SrCaMgAl3Si3P (space group Pm) was studied in r2SCAN, where its net spin moment equals 0.00 μB per atom.

The (010) surface of CrZrTaC3 (space group No. 44) (t_film = 4.5 Å) was studied in r2SCAN, where its E_vac − EF equals 3.45 eV.

Within vdW-DF, Sc2TeS (space group R3m) is found to have an E_f of -1.59 eV/atom.

Mn2Fe2Co (space group Cm) was studied in MEAM (force field), where its V/N equals 11.8 Å³ per atom.

Within r2SCAN, NiRh5Zn6 (space group No. 71) is found to have a calculated density of 10.24 g cm⁻³, a formation energy ΔEcp relative to the most competing phases of 0 meV per atom, an atomization energy per atom of 3.80 eV/atom and a DOS(EF) of 0.44 per eV per atom.

Mn2Sb3O6Cl (space group No. 13) was studied in HSE06, where its theoretical energy band gap of an isolated layer equals 3.49 eV.

Within r²SCAN+rVV10, orthorhombic CsPbBr3 (space group Pnma) is found to have a √⟨u_a²⟩ of Br at 298 K of 0.161 Å, an rms displacement of Br along the b axis at 298 K of 0.163 Å and an rms displacement of Br along c at 298 K of 0.164 Å.

Within r²SCAN+U, LaCr3Ti4O12 (space group No. 204) is found to have a magnetic polarization J of 0.71 T and a spin polarization of the density of states at the Fermi level of 100 %.

Within r2SCAN, NaLa2TaS4O2 (space group No. 1) is found to have a length of lattice vector a of 5.985 Å, a cell length b of 6.595 Å, a lattice parameter c of 6.700 Å, a calculated density of 4.960 g cm⁻³ and an average nearest-neighbor distance ⟨dNN⟩ of 2.294 Å.

CoF2·2H2O (space group No. 2) was studied in r²SCAN+U+rVV10, where its fluorine 2p occupation number per atom equals 5.7 and its centroid of the occupied F 2p PDOS (E_VBM = 0) equals -3.82 eV.

MnCo4Ga5 (space group No. 123) was studied in MACE-MPA-0 (machine-learned potential), where its Voigt–Reuss–Hill shear modulus equals 67.37 GPa, its Young's modulus (Voigt–Reuss–Hill average) equals 174.9 GPa, its elastic stiffness coefficient c11 equals 217.2 GPa, its elastic stiffness coefficient c12 equals 110.8 GPa, its elastic stiffness coefficient c13 equals 120.2 GPa and its elastic stiffness coefficient c33 equals 171.1 GPa.

Na3HO (space group No. 11) was studied in HSE06, where its theoretical bandgap equals 3.52 eV.

Within r²SCAN+U, the (11-26) surface of manganese titanate (space group No. 161) is found to have a γ_surf of 1.35 J m⁻².

Within r2SCAN, Fe2NiCuN (space group No. 123) is found to have a main component Vzz of the EFG tensor at Fe of -9.12 ×10²¹ V/m², an EFG asymmetry (Fe) of 0.33, a main component Vzz of the EFG tensor at Ni of -0.50 ×10²¹ V/m², an EFG asymmetry (Ni) of 0.46, an absolute value of the nuclear quadrupole coupling constant of nickel of 1.98 MHz and a highest Ni NQR frequency of 1.02 MHz.

LaIr5 (space group No. 191) was studied in r2SCAN, where its optical dielectric constant (real part, 633 nm) equals -14 and its dielectric loss factor ε″ at 633 nm wavelength equals 22.

Mg2Sb2O7 (space group No. 2) was studied in PBEsol+U, where its theoretical bandgap equals 1.76 eV.

Within r2SCAN, SmCrS3 (space group Pnma) is found to have a mean onsite force constant of the samarium atoms of 112 N/m, a mean onsite force constant of the chromium atoms of 180 N/m and a mean onsite force constant of the sulfur atoms of 131 N/m.

Within LDA, dicalcium plumbide (space group No. 62) (remark: doubtful: it relaxed to a cell whose proportions differ from the given one's by over 8%) is found to have a V/N of 29.5 Å³ per atom.

Within r²SCAN with HSE06 band edges, a Ga vacancy (VGa) in Sr3Ga2P4 (space group No. 15) is found to have a zero-phonon line for hole capture in charge state 0 of 0.92 eV, a dFC (hole capture, initial charge state 0) of 0.60 eV, a mean phonon energy of the q → q + 1 hole-capture transition with q = 0 of 19 meV, a lower limit of the Huang-Rhys parameter for hole capture at q = 0 of 32.0 and a classical NMP hole-capture barrier (initial charge state 0) of 0.04 eV.

Within HSE06, Fe2ZrI8 (space group No. 12) is found to have a theoretical bandgap of 2.34 eV.

VMn2Sn (space group No. 123) was studied in PBEsol+SOC (remark: doubtful), where its net spin moment equals 0.65 μB per atom.

Rb4Dy3ScSe8 (space group No. 166) was studied in HSE06 (remark: 4f levels left out), where its theoretical bandgap equals 2.54 eV.

Within r2SCAN, Pr6Si4S17 (space group No. 2) (remark: 4f levels left out) is found to have a ΔE_hull of 6 meV per atom and a calculated density of 3.87 g cm⁻³. As measured, it has a density of 4.016 g/cm³ (triclinic, calculated from X-ray cell).

BaCuIrO5 (space group C2/c) was studied in r²SCAN+U, where its average partial charge on barium by Bader partitioning equals 1.64 e, its average partial charge on copper by Bader partitioning equals 1.16 e, its average partial charge on iridium by Bader partitioning equals 2.29 e and its average partial charge on oxygen by Bader partitioning equals -1.02 e.